Simulation summary

Sr2P2O7 (C2/m); MACE-MPA-0 (machine-learned potential); shear modulus (Hill average) 30.45 GPa; Young's modulus (Hill average) 81.01 GPa; Poisson's ratio (Hill average) 0.330; longitudinal speed of sound in a polycrystal 5.880 km/s; transverse speed of sound in a polycrystal 2.962 km/s; elastic Debye temperature 399.3 K
In2MoSbO8 (Cmmm); r²SCAN+U; mean on site force constant (In) 279 N/m; mean on site force constant (Mo) 466 N/m; mean on site force constant (Sb) 527 N/m; mean on site force constant (O) 225 N/m
IrPdO4 (Cmmm), +2.25% biaxial strain in the (001) plane; r2SCAN meta-GGA; lattice constant a 6.502 Å; lattice constant b 6.519 Å; lattice constant c 3.133 Å; density 9.069 g/cm³; mean distance to the nearest neighbour 1.968 Å; shortest distance from Pd to its first shell of neighbours 2.026 Å
Cr4V2O9 (P-3c1); r²SCAN+U; net moment 0.00 μB/atom